Calculated properties

We ran the RPA on formation and cohesion (on r2SCAN's orbitals) on ZnTi3N (Cmcm) and found that its E_coh (RPA) is 4.83 eV atom⁻¹. When NiRhSn4 (P4/mmm) is calculated with the RPA on formation and cohesion (on r2SCAN's orbitals), the E_coh (RPA) is 4.20 eV atom⁻¹. We ran the RPA on formation and cohesion (on r2SCAN's orbitals) on NaB3H8 (Pmn21) and found that its E_coh (RPA) is 3.22 eV atom⁻¹ and its RPA formation energy is -0.19 eV atom⁻¹. We ran the RPA on formation and cohesion (on r2SCAN's orbitals) on C15b SnCu4Mg and found that its E_coh (RPA) is 3.12 eV atom⁻¹.